{"compound": "NiP", "space_group": "#61", "method": "r2SCAN", "unscreened plasma energy of the conduction electrons [eV]": 2.59, "smallest principal Drude plasma energy ħω_p [eV]": 2.34, "lowest plasmon energy [eV]": 21.53, "α_s (opaque sample) [%]": 44, "visible light transmittance of a 10 nm film [%]": 23, "hyperbolic bandwidth [eV]": 0.00}
{"compound": "ZrBeSi", "space_group": "#194", "system": "free holes", "method": "r2SCAN with spin–orbit coupling", "remark": "The undoped crystal's own electrons and holes change the coefficient by 10 μV/K or more up to 10²¹ per cm³ at 300 K, up to 10²¹ at 600 K and up to 10²¹ at 900 K, and the second set's often at heavier doping and lower temperature too. Those values, of which some even have their sign reversed, hang on the overlap, and on giving electrons and holes the same relaxation time. HSE06 gives these bands no gap", "maximum PF/τ at 300 K [×10¹⁰ W/(m K² s)]": 13, "maximum PF/τ at 600 K [×10¹⁰ W/(m K² s)]": 19, "maximum PF/τ at 900 K [×10¹⁰ W/(m K² s)]": 15}
{"compound": "SrCO3", "space_group": "P21/m", "method": "r2SCAN", "single-axis rms displacement u_rms (Sr, 0 K) [Å]": 0.041, "single-axis rms displacement u_rms (C, 0 K) [Å]": 0.053, "single-axis rms displacement u_rms (O, 0 K) [Å]": 0.067}
{"compound": "CrRuIr2", "space_group": "P4/mmm", "method": "r2SCAN", "volume-specific absorption cross-section σ_abs/V of a small sphere in H₂O (400–700 nm) [μm²/μm³]": 6.7, "volume-specific absorption cross-section σ_abs/V of a small sphere in H₂O (700–1350 nm) [μm²/μm³]": 3.3}